BaCu2F8 in C2
functional: DFT-r2SCAN
clamped-ion dielectric permittivity ε(∞): 3.50
ionic contribution to the dielectric constant: 3.35
optical index n: 1.87
birefringence: 0.286
below-bandgap Fresnel reflectance: 0.092
electronic polarisability: 17.9 Å³ per formula unit

mercury cadmium selenide (HgCdSe2) in No. 156
functional: DFT-HSE06
clamped-ion dielectric permittivity ε(∞): 7.92
optical index n: 2.81
birefringence: 0.054
below-bandgap Fresnel reflectance: 0.226
electronic polarisability: 19.1 Å³ per formula unit

Sr6YCr(BO3)6 in No. 148
functional: r²SCAN+U and HSE06
clamped-ion dielectric permittivity ε(∞): 3.03
ionic contribution to the dielectric constant: 7.08
optical index n: 1.74
birefringence: 0.032
below-bandgap Fresnel reflectance: 0.073
electronic polarisability: 37.8 Å³ per formula unit

MnHfSb2O8 in No. 65
functional: r²SCAN+U and HSE06
clamped-ion dielectric permittivity ε(∞): 4.06
ionic contribution to the dielectric constant: 9.54
optical index n: 2.01
birefringence: 0.148
below-bandgap Fresnel reflectance: 0.113
electronic polarisability: 17.4 Å³ per formula unit

potassium manganese chromium oxide (K3MnCrO8) in No. 160
functional: DFT-HSE06
clamped-ion dielectric permittivity ε(∞): 2.81
optical index n: 1.68
birefringence: 0.044
below-bandgap Fresnel reflectance: 0.064
electronic polarisability: 18.2 Å³ per formula unit

Bi3Te4O10Cl5 in No. 12
functional: DFT-HSE06
clamped-ion dielectric permittivity ε(∞): 4.84
optical index n: 2.20
birefringence: 0.204
below-bandgap Fresnel reflectance: 0.141
electronic polarisability: 54.4 Å³ per formula unit

Cu3O2(BO3) in No. 14
functional: PBEsol+U
clamped-ion dielectric permittivity ε(∞): 10.2
ionic contribution to the dielectric constant: 3.49
optical index n: 3.19
birefringence: 1.423
below-bandgap Fresnel reflectance: 0.273
electronic polarisability: 16.2 Å³ per formula unit

lanthanum tantalum oxynitride in No. 14
functional: DFT-HSE06
clamped-ion dielectric permittivity ε(∞): 7.97
optical index n: 2.82
birefringence: 0.338
below-bandgap Fresnel reflectance: 0.227
electronic polarisability: 11.0 Å³ per formula unit

barium calcium telluride (Ba4CaTe5) in No. 166
functional: DFT-HSE06
clamped-ion dielectric permittivity ε(∞): 5.39
optical index n: 2.32
birefringence: 0.014
below-bandgap Fresnel reflectance: 0.158
electronic polarisability: 57.9 Å³ per formula unit

Ca2Co3O8 in P-1
functional: r²SCAN+U and HSE06
clamped-ion dielectric permittivity ε(∞): 5.90
ionic contribution to the dielectric constant: 5.75
optical index n: 2.43
birefringence: 0.705
below-bandgap Fresnel reflectance: 0.174
electronic polarisability: 21.3 Å³ per formula unit

LuGa(BO3)2 in No. 148
functional: r²SCANh
clamped-ion dielectric permittivity ε(∞): 3.26
min ω_opt(Γ): 136 cm⁻¹
frequency of the highest optical mode at the Γ point (LO–TO splitting included): 1416 cm⁻¹

LuBi2O4Cl in P4/mmm
functional: DFT-r2SCAN
clamped-ion dielectric permittivity ε(∞): 5.10
ionic contribution to the dielectric constant: 18.1
optical index n: 2.26
birefringence: 0.129
below-bandgap Fresnel reflectance: 0.149
electronic polarisability: 18.1 Å³ per formula unit

Ag2BeGeS4 in No. 82
functional: DFT-HSE06
clamped-ion dielectric permittivity ε(∞): 5.90
optical index n: 2.43
birefringence: 0.069
below-bandgap Fresnel reflectance: 0.174
electronic polarisability: 23.4 Å³ per formula unit

RbHTeOF4 in No. 15
functional: DFT-HSE06
clamped-ion dielectric permittivity ε(∞): 2.20
optical index n: 1.48
birefringence: 0.042
below-bandgap Fresnel reflectance: 0.038
electronic polarisability: 8.99 Å³ per formula unit

NH4CdPO4·H2O in No. 62
functional: r²SCAN and r²SCAN+rVV10
remark: has imaginary modes
clamped-ion dielectric permittivity ε(∞): 2.65
optical index n: 1.63
birefringence: 0.037
below-bandgap Fresnel reflectance: 0.057
electronic polarisability: 10.7 Å³ per formula unit
ωLO,max: 3534 cm⁻¹

LaYCu2O2S2 in P4mm
functional: DFT-HSE06
clamped-ion dielectric permittivity ε(∞): 5.98
optical index n: 2.45
birefringence: 0.181
below-bandgap Fresnel reflectance: 0.176
electronic polarisability: 19.1 Å³ per formula unit

MgCoSiO4 in Pnma
functional: DFT-HSE06
clamped-ion dielectric permittivity ε(∞): 3.07
optical index n: 1.75
birefringence: 0.016
below-bandgap Fresnel reflectance: 0.075
electronic polarisability: 7.14 Å³ per formula unit

CrMo2Se2S4 in No. 160
functional: DFT-HSE06
clamped-ion dielectric permittivity ε(∞): 16.8
optical index n: 4.10
birefringence: 2.329
below-bandgap Fresnel reflectance: 0.370
electronic polarisability: 33.7 Å³ per formula unit

indium tantalum oxide (InTa7O19) in No. 188
functional: DFT-r2SCAN
clamped-ion dielectric permittivity ε(∞): 5.21
ionic contribution to the dielectric constant: 43.8
optical index n: 2.28
birefringence: 0.025
below-bandgap Fresnel reflectance: 0.153
electronic polarisability: 46.3 Å³ per formula unit

Mg5Te4S in No. 156
functional: DFT-HSE06
clamped-ion dielectric permittivity ε(∞): 4.78
optical index n: 2.19
birefringence: 0.033
below-bandgap Fresnel reflectance: 0.139
electronic polarisability: 41.3 Å³ per formula unit

clinopyroxene CaZnGe2O6
functional: DFT-r2SCAN
clamped-ion dielectric permittivity ε(∞): 3.48
ionic contribution to the dielectric constant: 6.61
optical index n: 1.87
birefringence: 0.043
below-bandgap Fresnel reflectance: 0.091
electronic polarisability: 12.9 Å³ per formula unit

barium magnesium molybdenum oxide (Ba3MgMo2O9) in No. 5
functional: r²SCAN+U and HSE06
clamped-ion dielectric permittivity ε(∞): 5.19
ionic contribution to the dielectric constant: 19.2
optical index n: 2.28
birefringence: 0.055
below-bandgap Fresnel reflectance: 0.152
electronic polarisability: 28.1 Å³ per formula unit